First-principles data

* In0.125Al0.875As0.25Sb0.75/In0.0625Ga0.9375Sb on Al0.8125Ga0.1875Sb(001): HSE06+SOC electron barrier from the first layer into the second -0.449 eV, hole barrier from the first layer into the second -0.458 eV, theoretical first layer's gap 1.35 eV, theoretical second layer's gap 0.442 eV
* AlGaP (12.5% Al)/Al<sub>0.75</sub>Ga<sub>0.25</sub>P<sub>0.6875</sub>Sb<sub>0.3125</sub> heterojunction on a (001) AlAs<sub>0.25</sub>P<sub>0.75</sub> substrate: HSE06+SOC electron barrier from the first layer into the second -0.243 eV, hole barrier from the first layer into the second -0.654 eV, theoretical first layer's gap 2.040 eV, theoretical second layer's gap 1.143 eV
* In0.375Ga0.625As0.625P0.375/AlAs on GaAs(001): HSE06+SOC electron barrier from the first layer into the second 0.218 eV, hole barrier from the first layer into the second 0.501 eV, theoretical first layer's gap 1.252 eV, theoretical second layer's gap 1.971 eV
* GeSn (6.25% Sn)/Si<sub>0.5</sub>Ge<sub>0.4375</sub>Sn<sub>0.0625</sub> heterojunction on a (001) Si<sub>0.25</sub>Ge<sub>0.75</sub> substrate: HSE06+SOC electron barrier from the first layer into the second -0.140 eV, hole barrier from the first layer into the second 0.515 eV, theoretical first layer's gap 0.521 eV, theoretical second layer's gap 0.896 eV
* MgSSe (18.75% Se)/ZnSe heterojunction on a (001) ZnSe substrate: HSE06+SOC electron barrier from the first layer into the second -0.475 eV, hole barrier from the first layer into the second -1.305 eV, theoretical first layer's gap 4.103 eV, theoretical second layer's gap 2.323 eV
* AlGaN (18.75% Al)/InGaN (25% In) heterojunction on a (0001) GaN substrate: HSE06+SOC electron barrier from the first layer into the second -0.867 eV, theoretical first layer's gap 3.57 eV, theoretical second layer's gap 2.30 eV
* β-(Al<sub>0.125</sub>Ga<sub>0.875</sub>)<sub>2</sub>O<sub>3</sub>/β-AlGaO<sub>3</sub> heterojunction on a (001) β-Ga<sub>2</sub>O<sub>3</sub> substrate: a dielectric-dependent hybrid+SOC electron barrier from the first layer into the second 0.720 eV, theoretical first layer's gap 5.23 eV, theoretical second layer's gap 6.04 eV
* InGaSb (43.75% In)/InAlSb (50% In) heterojunction on a (001) In<sub>0.375</sub>Al<sub>0.625</sub>Sb substrate: HSE06+SOC electron barrier from the first layer into the second 0.590 eV, hole barrier from the first layer into the second 0.213 eV, theoretical first layer's gap 0.227 eV, theoretical second layer's gap 1.03 eV
* ZnCdS (43.75% Zn)/ZnMgSe (75% Zn) heterojunction on a (001) MgS<sub>0.9375</sub>Te<sub>0.0625</sub> substrate: HSE06+SOC electron barrier from the first layer into the second 0.477 eV, hole barrier from the first layer into the second -0.402 eV, theoretical first layer's gap 2.466 eV, theoretical second layer's gap 2.541 eV
* BaSn<sub>0.25</sub>Ge<sub>0.75</sub>O<sub>3</sub>/La<sub>0.5</sub>Y<sub>0.5</sub>ScO<sub>3</sub> heterojunction on a (001) La<sub>0.5</sub>Y<sub>0.5</sub>ScO<sub>3</sub> substrate: a dielectric-dependent hybrid+SOC (remark: this method failed a lab check: barrier for electrons) electron barrier from the first layer into the second 4.704 eV
* In<sub>0.75</sub>Ga<sub>0.25</sub>As<sub>0.75</sub>Sb<sub>0.25</sub>/InAs heterojunction on a (001) Al<sub>0.0625</sub>Ga<sub>0.9375</sub>Sb substrate: HSE06+SOC electron barrier from the first layer into the second -0.064 eV, hole barrier from the first layer into the second 0.215 eV, theoretical first layer's gap 0.105 eV, theoretical second layer's gap 0.256 eV
* Hg0.0625Cd0.8125Mg0.125Se/AlSb on Hg0.125Zn0.875Te(110): HSE06+SOC (remark: this method failed a lab check: barrier for electrons) electron barrier from the first layer into the second 1.322 eV
* InAlAs (87.5% In)/InP heterojunction on a (110) InP substrate: HSE06+SOC electron barrier from the first layer into the second 0.224 eV, hole barrier from the first layer into the second 0.536 eV, theoretical first layer's gap 0.625 eV, theoretical second layer's gap 1.384 eV
* MgS0.5625Te0.4375/CdS0.0625Se0.9375 on Zn0.9375Cd0.0625Te(001): HSE06+SOC electron barrier from the first layer into the second -1.506 eV, hole barrier from the first layer into the second -0.030 eV, theoretical first layer's gap 2.945 eV, theoretical second layer's gap 1.409 eV
* InAs0.375P0.625/In0.75Al0.25As0.4375P0.5625 on InP(001): HSE06+SOC electron barrier from the first layer into the second 0.306 eV, hole barrier from the first layer into the second 0.154 eV, theoretical first layer's gap 0.956 eV, theoretical second layer's gap 1.415 eV
* SiGe (75% Ge)/SiGe (62.5% Ge) heterojunction on a (001) Ge substrate: HSE06+SOC electron barrier from the first layer into the second -0.137 eV, hole barrier from the first layer into the second 0.069 eV, theoretical first layer's gap 0.788 eV, theoretical second layer's gap 0.719 eV
* β-(Al0.375Ga0.625)2O3/β-(Al0.125Ga0.875)2O3 heterojunction on a (001) β-(Al0.375Ga0.625)2O3 substrate: a dielectric-dependent hybrid+SOC electron barrier from the first layer into the second -0.471 eV, theoretical first layer's gap 5.937 eV, theoretical second layer's gap 5.407 eV
* InP/In<sub>0.75</sub>Al<sub>0.25</sub>As<sub>0.4375</sub>P<sub>0.5625</sub> heterojunction on a (001) InP substrate: HSE06+SOC electron barrier from the first layer into the second 0.128 eV, hole barrier from the first layer into the second -0.0969 eV, theoretical first layer's gap 1.38 eV, theoretical second layer's gap 1.42 eV
* GaSb/In<sub>0.5</sub>Ga<sub>0.5</sub>As<sub>0.75</sub>Sb<sub>0.25</sub> heterojunction on a (001) GaSb substrate: HSE06+SOC electron barrier from the first layer into the second -0.702 eV, hole barrier from the first layer into the second 0.278 eV, theoretical first layer's gap 0.589 eV, theoretical second layer's gap 0.165 eV
* GaAs0.375Sb0.625/Ge0.96875Sn0.03125 on GaAs0.6875Sb0.3125(110): HSE06+SOC (remark: this method failed a lab check: barrier for electrons) electron barrier from the first layer into the second -0.504 eV
* Ge/Si heterojunction on a (001) Ge substrate: HSE06+SOC electron barrier from the first layer into the second -0.771 eV, hole barrier from the first layer into the second 0.522 eV, theoretical first layer's gap 0.717 eV, theoretical second layer's gap 0.468 eV; vs experiment: the interface of Si with Ge: conduction band offset 0.23 eV (in size, 298 K, n-Ge on p-Si heterojunction, capacitance-voltage), valence band offset 0.228 eV (in size, 298 K, n-Ge on p-Si heterojunction, capacitance-voltage)